Calculated properties

Compound & Space group & Functional & Result \\
\hline
Pd$_{5}$SnTi$_{6}$ & Immm, no. 71 & DFT (r2SCAN) & electrons per atom (filled shells, Sn 5p) 3.2; band centre from the Fermi level (filled shells, Sn 5p) -3.46 eV \\
Ag$_{3}$Au$_{4}$Ga$_{4}$ & P$\bar{1}$, no. 2 & DFT (r2SCAN) & electrons per atom (filled shells, Ga 4p) 2.3; band centre from the Fermi level (filled shells, Ga 4p) -4.22 eV \\
LaNNiP & P4/nmm, no. 129 & DFT (r2SCAN) & electrons per atom (filled shells, P 3p) 3.2; band centre from the Fermi level (filled shells, P 3p) -5.28 eV; electrons per atom (filled shells, N 2p) 4.0; band centre from the Fermi level (filled shells, N 2p) -4.14 eV \\
Ga$_{3}$IrRh$_{2}$Ti$_{3}$ & P$\bar{6}$2m, no. 189 & DFT (r2SCAN) & electrons per atom (filled shells, Ti 3d) 2.8; band centre from the Fermi level (filled shells, Ti 3d) -2.38 eV; electrons per atom (filled shells, Rh 4d) 8.3; band centre from the Fermi level (filled shells, Rh 4d) -3.13 eV; electrons per atom (filled shells, Ir 5d) 7.9; band centre from the Fermi level (filled shells, Ir 5d) -3.73 eV \\